[at 532 nm, LDA carried to HSE06's gap by Miller's rule] LiTeF₅ (No. 5), wavelength: 532: maximum phase-matched effective nonlinear coefficient at 532 nm = 0.00 pm/V, phase-matched figure of merit d_eff²/n³ at 532 nm = 0.00 pm²/V², powder SHG coefficient at 532 nm = 0.84 pm/V, d_max at 532 nm for E(2ω) ∥ E(ω) = 1.93 pm/V